Computed values

tetragonal AlTiZrSc (space group P4/nmm, tetragonal) | DFT (r2SCAN) | real dielectric function ε1(633 nm) -0.36 | imaginary dielectric function ε2(633 nm) 27
cubic AlMnTa₆ (space group Pm-3, cubic) | DFT (r2SCAN) | real dielectric function ε1(633 nm) -7.5 | imaginary dielectric function ε2(633 nm) 32
orthorhombic InCuBa (space group Pnma, orthorhombic) | DFT (r2SCAN) | real dielectric function ε1(633 nm) -2.0 | imaginary dielectric function ε2(633 nm) 18
tetragonal Sn₃Ir₄MgLa₂ (space group P-4m2, tetragonal) | DFT (r2SCAN) | real dielectric function ε1(633 nm) 6.1 | imaginary dielectric function ε2(633 nm) 19
tetragonal Zn₄Ag₂Sr (space group I4/mmm, tetragonal) | DFT (r2SCAN) | real dielectric function ε1(633 nm) -5.1 | imaginary dielectric function ε2(633 nm) 14
TaCoGe (space group Pnma) | DFT (r2SCAN) | real dielectric function ε1(633 nm) 6.6 | imaginary dielectric function ε2(633 nm) 24
hexagonal Zn₃Pt₂IrY₃ (space group P-62m, hexagonal) | DFT (r2SCAN) | real dielectric function ε1(633 nm) -8.2 | imaginary dielectric function ε2(633 nm) 14
CaPdSn4 (space group Cmmm) | DFT (r2SCAN) | real dielectric function ε1(633 nm) -13 | imaginary dielectric function ε2(633 nm) 21
tetragonal Sn₂Rh₂Ba (space group P4/nmm, tetragonal) | DFT (r2SCAN) | real dielectric function ε1(633 nm) -3.0 | imaginary dielectric function ε2(633 nm) 15
monoclinic Ga₂Ag₆Mg₃ (space group C2/m, monoclinic) | DFT (r2SCAN) | real dielectric function ε1(633 nm) -17 | imaginary dielectric function ε2(633 nm) 22
tetragonal Ga₂Sc₄O (space group I4/mmm, tetragonal) | DFT (r2SCAN) | real dielectric function ε1(633 nm) 0.12 | imaginary dielectric function ε2(633 nm) 15
B2 CdSc | DFT (r2SCAN) | real dielectric function ε1(633 nm) 0.00 | imaginary dielectric function ε2(633 nm) 15
NbCo4Au (space group F-43m) | DFT (r2SCAN) | real dielectric function ε1(633 nm) -2.6 | imaginary dielectric function ε2(633 nm) 25
Mg2Rh3In3 (space group Immm) | DFT (r2SCAN) | real dielectric function ε1(633 nm) -0.59 | imaginary dielectric function ε2(633 nm) 18
tetragonal BiSn₃In₁₂ (space group P4/mmm, tetragonal) | DFT (r2SCAN) | real dielectric function ε1(633 nm) -37 | imaginary dielectric function ε2(633 nm) 25
orthorhombic Au₃CuLa (space group Cmcm, orthorhombic) | DFT (r2SCAN) | real dielectric function ε1(633 nm) -4.4 | imaginary dielectric function ε2(633 nm) 14